Simulation summary

crystal, symmetry, functional, result
monoclinic C6H10CdCl4N2, No. 14, r²SCAN+rVV10, highest phonon frequency 3203 cm-1; mean phonon frequency 1056 cm-1; Debye temperature of the mean phonon frequency 2026 K; widest phonon gap 1372 cm-1; zero point energy 196.5 meV/atom; isochoric specific heat at 298 K 0.709 J/(g K)
monoclinic CoMn2, No. 12, r2SCAN, states at the Fermi level per eV per atom of its element (Mn 3d) 0.48; states at the Fermi level per eV per atom of its element (Co 3d) 0.36